compound & symmetry & case & method & (0/−) CTL above the VBM [eV] & (0/−) CTL below the CBM [eV] \\
\hline
Zn$_2$Sn$_2$As$_3$N & C2, no. 5 & Li-for-Zn substitution (Li$_\text{Zn}$) & r2SCAN with HSE06 band edges & 0.01 & 0.27 \\